| Crystal | Symmetry | Theory | Unit cell volume (hexagonal axes) [Å³] | Number of atoms in the cell | Volume per atom [Å³] |
|---|---|---|---|---|---|
| Co3PdGeSi3 | R3 | DFT (PBEsol) | 282.7 | 24 | 11.78 |